DFT results

Task: estimate the r2SCAN meta-GGA result for Nb$_{2}$BC (No. 63).
Answer: unscreened plasma energy of free electrons 4.80 eV, least unscreened plasma energy over polarisations 4.55 eV, lowest plasmon 22.61 eV, sunlight absorbed by an opaque piece 45 %, daylight through a 10 nm film 20 % and width of hyperbolic range 0.00 eV